Simulation summary

At the PET-OMAD-S (machine-learned potential) level, GaLaPt2 (R-3m, #166) shows a unit-cell volume (hexagonal axes, 12 atoms) of 246.7 Å³.